First-principles data

monoclinic C3H2AgN3O3 (#14) by r2SCAN+rVV10 => shear modulus 10.7 GPa, Young's modulus 29.0 GPa, Poisson ratio 0.36, density 3.14 g/cm³, hydrostatic bulk modulus 26.9 GPa, universal anisotropy index 14
hexagonal iron vanadium nitride (FeV3N4) (#194) by r2SCAN => shear modulus 217 GPa, Young's modulus 520 GPa
orthorhombic Sc6NiIr5 intermetallic (#65) by r2SCAN => shear modulus 66.8 GPa, Young's modulus 177 GPa, Poisson ratio 0.32, density 10.9 g/cm³, hydrostatic bulk modulus 167 GPa, universal anisotropy index 0.46
trigonal Tb3Zn2Ga intermetallic (#164) by r2SCAN => shear modulus 38 GPa, Young's modulus 96 GPa